Computed values

Ag$_{4}$SrSb$_{2}$ (R-3m) / vdW-DF-cx / unit cell volume (hexagonal axes, Z = 3): 474.6 Å³
Nb$_{2}$Co$_{3}$O$_{8}$ (P-1) / DFT (PBEsol) / unit cell volume: 137.7 Å³ / number of atoms in the cell: 13
CuSbTe (P-3m1) / DFT (r2SCAN) / volume of the conventional unit cell: 169.3 Å³ / number of formula units Z: 2
K2NaTaSe6 (P-42m) / DFT (r2SCAN) / unit-cell volume: 610.6 Å³ / number of formula units Z: 2
Tl$_{4}$Zr$_{2}$Sc$_{2}$C$_{3}$ (P-3m1) / DFT (r2SCAN) / cell volume V: 214.8 Å³ / number of atoms in the cell: 11
In$_{3}$Te$_{2}$Se (C2/m) / DFT (r2SCAN) / cell volume: 806.6 Å³ / number of formula units Z: 4
Lu2TaNbO8 (I-4m2) / DFT (r2SCAN) / unit cell volume: 339.1 Å³ / number of atoms in the cell: 24
AlNiCoNb (F-43m) / SevenNet-l3i5 (machine-learned potential) / volume of the conventional unit cell (16 atoms): 212.4 Å³
Hf$_{3}$LuN$_{5}$ (Cm) / r2SCAN+rVV10 / volume of the unit cell (18 atoms): 238.7 Å³
CuAg (P-6m2) / DFT-LDA / cell volume (2 atoms): 27.44 Å³
ordered Cd$_{0.5}$Zn$_{0.5}$O (Pmc2$_{1}$) / PBE+D3(BJ) / unit cell volume (8 atoms): 113.6 Å³
VAuCu$_{2}$Se$_{4}$ (P-42m) / DFT (r2SCAN) / cell volume V: 187.2 Å³ / number of formula units Z: 1
SnO$_{2}$ (tin(IV) oxide) (P6$_{3}$/mmc) / DFT (PBEsol) / unit cell volume (12 atoms): 345.9 Å³
Co (cobalt metal) (Fm-3m) / DFT (PBEsol) / conventional cell volume: 41.52 Å³ / number of atoms in the cell: 4
Bi$_{6}$La$_{3}$SbAs$_{2}$ (C2/m) / PET-OMat-S (machine-learned potential) (remark: doubtful: it relaxed to a cell whose proportions differ from the given one's by over 8%) / unit cell volume: 715.6 Å³ / number of atoms in the cell: 24
ThZnBr$_{6}$ (C2/m) / PET-MAD-S 1.6+D3(BJ) (machine-learned potential) / unit cell volume (16 atoms): 509.8 Å³
FeBa$_{2}$SbO$_{6}$ (Fm-3m) / DFT (PBEsol) (remark: not the ground state) / unit cell volume: 527.6 Å³ / number of formula units Z: 4 / volume per atom: 13.19 Å³
AgLuEuS$_{3}$ (C2/m) / DFT (r2SCAN) / cell volume: 529.4 Å³ / number of atoms in the cell: 24
Al$_{7}$La$_{2}$Mg (P-4m2) / DFT-LDA / cell volume V (Z = 1): 208.9 Å³
RhAsSe (P2$_{1}$3) / DFT (PBEsol) / unit-cell volume: 207.5 Å³ / number of formula units Z: 4 / volume per atom: 17.29 Å³
RhSc$_{2}$Mg (P4/mmm) / PET-OMat-S (machine-learned potential) / unit-cell volume (4 atoms): 80.90 Å³ / volume per atom: 20.22 Å³
Tl$_{2}$Sc$_{11}$B$_{20}$ (P-6m2) / DFT (r2SCAN) / cell volume: 372.9 Å³ / number of formula units Z: 1 / volume per atom: 11.30 Å³
RuHf$_{15}$Mg$_{16}$N$_{32}$ (P-4m2) / r2SCANh / volume of the conventional unit cell: 705.3 Å³ / number of formula units Z: 1 / volume per atom: 11.02 Å³
Zn$_{4}$AuAgZr$_{2}$ (Amm2) / DFT (r2SCAN) / cell volume V (16 atoms): 271.3 Å³